Computed values

cubic ordered Zr<sub>0.25</sub>Ti<sub>0.75</sub>N (Pm-3m, no. 221) | r2SCAN meta-GGA | ħω_max: 90 meV
cubic SnCuMg (F-43m, no. 216) | r2SCAN meta-GGA | ħω_max: 30 meV